{"formula": "KH3Se2", "sg": "Cm", "xc": "hybrid DFT (HSE06)", "calculated E_gap [eV]": 4.02}
{"formula": "Co3Fe3O8", "sg": "Cm", "xc": "DFT (r2SCAN)", "calculated E_gap [eV]": 0.22}
{"formula": "2H-ScCuO2", "sg": "P63/mmc", "xc": "DFT (PBEsol)", "calculated E_gap [eV]": 2.35, "experiment": "ScCuO2 (phase not stated): optical gap 3.3 eV"}
{"formula": "NaCa3N", "sg": "R3m", "xc": "DFT (r2SCAN)", "calculated E_gap [eV]": 0.00}